DFT-r2SCAN predicts that tetragonal PtRhBaGe2 (space group I-4m2) has a principal component of the electric field gradient at the barium site of -9.23 ×10²¹ V/m², an electric field gradient asymmetry η at the barium nucleus of 0.00, a magnitude of C_Q(Ba) of 52.6 MHz, a highest-frequency Ba NQR line of 26.3 MHz and an electric field gradient asymmetry η at the rhodium nucleus of 0.00.
SevenNet-0 (machine-learned potential) gives tetragonal CuIr3 (space group P4/mmm) a lowest zone-centre optic mode frequency (negative when imaginary) of 56.15 cm⁻¹.
MACE-MPA-0 (machine-learned potential) predicts that Sr2Ir2AlSi (space group P4mm) (-1.5% biaxial strain in the (001) plane) has a lowest zone-centre optic mode frequency (negative when imaginary) of 89.15 cm⁻¹.
r2SCAN+U predicts that tetragonal FeGeMoO6 (space group P4_2nm) has a ΔE_hull of 13 meV per atom and a D_calc of 5.74 g/cm3.
RPA+ on r2SCAN's orbitals gives interstitial Ta diffusion in Si (diamond-cubic, singly positive, unpaired electrons: 2) (remark: r2SCAN's gap at that k-point is only 0.45 eV in one structure, and the RPA is unsure at small gaps) an E_mig for diffusion in three dimensions of 2.40 eV.
HSE06+D3 predicts that HgF (space group I4/mmm) (at 1.5 GPa) has a calculated lowest direct bandgap of 3.607 eV.
DFT-PBEsol gives LuSiB (space group P-6m2) a modulus of rigidity of 118 GPa and a Young's modulus (Y) of 279 GPa.
PBEsol+DMFT gives the (010) surface of Mn2Ag2AlS6 (space group C2/m) (5.1 Å film) a largest screened d-shell local moment in the paramagnetic phase of 3.280 μB and a highest instantaneous on-site magnetic moment of the d electrons of 3.514 μB.
DFT-r2SCAN predicts that cubic CoRhMnGe (space group F-43m) has a ΔH_f of -0.43 eV/atom.
DFT-r2SCAN gives Rb3Cu5O4 (space group P21/c) an electron effective mass of 1.60 m₀.
EAM (force field) gives tetragonal PdPtFe2 (space group P4/mmm) (+2.4% (001) biaxial strain, out-of-plane dimension fixed) a strain energy of 18.81 meV per atom and an average in-plane stress (tensile positive) of 9.082 GPa.
DFT-r2SCAN gives orthorhombic Zn2CuCa6 (space group Immm) a total magnetic moment per atom of 0.03 μB/atom.
DFT-r2SCAN predicts that tetragonal In8MgLa2 (space group P4/mmm) has a relative width of the superconducting gap distribution on the Fermi surface in r2SCAN, with any spin-orbit coupling correction of 36 %, a r2SCAN London penetration depth λ_L in the clean limit, including any SOC correction of 51 nm, a ξ_clean (r²SCAN, incl. spin-orbit coupling correction, if any) of 463 nm, a r2SCAN λ⟨ω²⟩ with spin-orbit correction where applied of 65 meV² and an Allen–Dynes logarithmic average frequency of 7.8 meV.
DFT-PBEsol gives monoclinic Cu3Pt2Co2(100) surface (space group C2/m) (film thickness 10.2 Å) a work function φ of 5.28 eV.
DFT-PBEsol predicts that orthorhombic Hg3MgS2Te2 (space group Amm2) has an atomic volume of 29.2 Å^3/atom.
DFT-r2SCAN predicts that cubic Ga4Fe4La3 (space group I-43m) has a modulus of rigidity of 36.8 GPa, a Young's modulus (Y) of 94.8 GPa, a Poisson's coefficient ν of 0.29, a D_calc of 6.74 g/cm3, a modulus of hydrostatic compression of 74.8 GPa and a Ranganathan–Ostoja-Starzewski anisotropy index of 0.03.